Simulation summary

Task: estimate the HSE06 hybrid DFT result for the point defect F_O in BiSrO2Br (Cmcm, orthorhombic) (remark: further charges may be stable).
Answer: E(+/-) - E_VBM 3.39 eV and E_CBM - E(+/-) 0.86 eV